When trigonal Lu₂O₂S (lutetium oxysulfide) (P-3m1) is calculated with AM05, the unit cell volume (5 atoms) is 73.50 Å³. We ran r2SCANh on Tl2PbBr2I2 (C2/m) and found that its cell volume V is 550.9 Å³, its number of atoms in the cell is 14 and its volume per atom is 39.35 Å³. When PbClF (P-6m2) is calculated with DFT-r2SCAN, the unit cell volume (Z = 1) is 64.50 Å³. When triclinic Bi5 In1 Mg6 (P-1) is calculated with DFT-r2SCAN, the volume of the unit cell is 329.8 Å³ and the number of atoms in the cell is 12.